crystal; space group; system; method; remark; result; measured
In4AsP3; P-43m; electrons; HSE06 with spin–orbit coupling; -; "thermopower S with 1e+18 carriers/cm³ at 300 K -170 μV K⁻¹; thermopower S with 1e+19 carriers/cm³ at 300 K -53 μV K⁻¹"; -
Rb3Np3SnSe8; #10; -; r2SCAN+rVV10; -; "occupied Sn 5s band centre relative to E_F -6.30 eV; Sn 5p orbital occupancy per atom 1.8; Se 4p orbital occupancy per atom 4.7; occupied Se 4p band centre relative to E_F -2.59 eV"; -
Co2Ni2GePb; #99; -; GGA-PBEsol; -; E_form 0.16 eV per atom; -
Li8PbSn2; #166; 119Sn nuclear gamma resonance (NGR) spectrum; r²SCAN; -; "δ_IS (Sn, rel. to CaSnO3 or SnO2) 1.95 mm/s; quadrupole splitting ΔE_Q of Sn -0.55 mm/s; V_zz(Sn) 6.62 ×10²¹ V/m²; EFG asymmetry parameter η at the Sn site 0.00"; -
Sr3TcH7; P63/mmc; -; HSE06; -; computed energy band gap 1.97 eV; -
corundum-type indium(III) oxide (01-12); -; terminated by O over In; r²SCAN; -; "E − E_VBM of occupied surface states 0.34 eV; directionally averaged tensile surface stress 0.8 N/m"; -
Y2Rh2In; Immm; (011) surface, ending in half a plane of In over Rh; r²SCAN; -; directionally averaged tensile surface stress 1.4 N/m; -
KMg4Sb3; #166; -; optB88-vdW; -; lowest optical-branch frequency at the BZ center (negative for an imaginary mode) 49.15 cm⁻¹; -
potassium pentazolate; #62; -; r²SCAN; -; "energy above hull (E_hull) 125 meV per atom; energy of cohesion 4.14 eV per atom; calculated density 1.97 g/cm³"; KN5 (phase not stated): density 2.002 g/cm³ (single crystal, 150 K, X-ray diffraction)
Tl2SrUS4; #10; -; r2SCAN+rVV10 shifted to the HSE06 gap; -; "computed absorption onset relative to the band gap 0.70 eV; E_onset (direct absorption, α = 10/μm) 3.25 eV; absorption coefficient at 589 nm from direct transitions 0.00 per μm; ideal solar conversion efficiency of a 0.5 micron thick PV cell without phonon-assisted absorption 6.4 %"; -
Ca4ZnO5; #79; -; r²SCAN; -; electron effective mass 0.45 m₀; -
glassy Al-O-N (42.9 at.% O and 14.3 at.% N, balance Al); -; C-for-Al substitution, ⟨…⟩ over sites; HSE06; "this method failed its lab check in oxides; a learned potential made the glass"; "E(+/0) - E_VBM 3.68 eV; E_CBM - E(+/0) 0.89 eV; E(0/-) - E_VBM 2.46 eV; E_CBM - E(0/-) 2.11 eV; E(+/-) - E_VBM 3.07 eV; E_CBM - E(+/-) 1.50 eV"; -
ordered Mg0.5Zn0.5SiP2; #82; Au-for-Mg substitution, substituted fraction x = 1/5; PET-OMat-S+D3(BJ) (machine-learned potential); -; substitution energy E_sub 1.45 eV; -
ordered Sn0.5Ge0.5S; #26; positive charge carriers (holes); HSE06 with spin–orbit coupling; -; "peak τ-scaled power factor σS²/τ at 300 K 9.0 ×10¹⁰ W/(m K² s); peak τ-scaled power factor σS²/τ at 600 K 29 ×10¹⁰ W/(m K² s); peak τ-scaled power factor σS²/τ at 900 K 50 ×10¹⁰ W/(m K² s)"; -
CsNi(SCN)3; #14; -; r²SCAN; -; "minimum C–N interatomic distance 1.17 Å; minimum C–S interatomic distance 1.63 Å; minimum Ni–N interatomic distance 1.97 Å; minimum Cs–N interatomic distance 3.20 Å"; -
Ag2PbSnCl6; R3; -; GGA-PBEsol; -; compression modulus 29 GPa; -